We ran r2SCAN meta-GGA on CaHfO (Pmmn, No. 59) and found that its net magnetization is 0.00 μB per atom.
We ran HSEsol on Mo2Pt3Ni (P-6m2, No. 187) and found that its lowest zone-center optical phonon frequency (negative if imaginary) is 56.52 cm⁻¹.
We ran r2SCAN meta-GGA on SrRhSn2 (Cmcm) and found that its shear modulus μ is 31.8 GPa, its tensile modulus is 81.3 GPa, its Poisson ratio (ν) is 0.28, its mass per unit volume is 7.26 g/cm³, its incompressibility K is 57.7 GPa and its universal elastic anisotropy (AU) is 0.87.
We ran r2SCAN meta-GGA on V4Mn5Fe (P4/mmm, No. 123) and found that its volume is 13.1 Å3/atom.
We ran r2SCAN meta-GGA on Li substituting for Zn (site 4 of 5) in Zn8S5Se3 (Pmm2) (1 in 16) and found that its substitution energy E_sub is 0.49 eV.
We ran HSE06 hybrid DFT on an Al-on-Sn substitution in MgSn2O5 (Cmcm, No. 63) and found that its donor level (+/0) above Ev is 1.01 eV, its donor ionization energy (+/0) is 2.59 eV, its acceptor ionization energy (0/-) is 1.38 eV and its acceptor level (0/-) below Ec is 2.22 eV.
When Hf4Zr2GaSb2 (Amm2, No. 38) is calculated with r2SCAN meta-GGA, the transverse elastic wave velocity in the polycrystal is 2.531 km/s and the elastic Debye temperature θD is 302.2 K.
We ran r2SCAN meta-GGA on Ac4FeOS6 (Cm) and found that its energy above hull (E_hull) is 8 meV per atom, its cohesive energy per atom is 5.66 eV/atom, its mass per unit volume is 6.49 g/cm³ and its formation energy E_f calculated with spin–orbit coupling (SOC) is -2.381 eV/atom.
When FePd6Sb (P4/mmm, No. 123) is calculated with r2SCAN meta-GGA, the resistivity–mean free path product along the worst axis is 38.5 ×10⁻¹⁶ Ω m².
We ran r²SCAN+rVV10 on hexagonal LaCu2 (0001) on orthorhombic TiSi (001) and found that its work of separation is 2.91 J/m², its shortest film–substrate distance is 2.24 Å and its contact potential difference Φ(LaCu2) − Φ(TiSi) is 0.344 eV.
We ran r²SCAN+rVV10 on scandium(III) telluride (R-3, No. 148) and found that its density of states effective mass for electrons is 5.8 mₑ, its 300 K effective density of conduction-band states NC is 3.5e+20 cm⁻³, its energy separation to the next conduction band is 0.24 eV, its hole eff. mass is 0.28 mₑ, its DOS effective mass m*_DOS (holes) is 0.49 mₑ and its 300 K effective density of valence-band states NV is 8.5e+18 cm⁻³.
When beta-Cu3Ti is calculated with TM, the DOS near EF (about ±0.4 eV) is 0.585 states/eV per atom.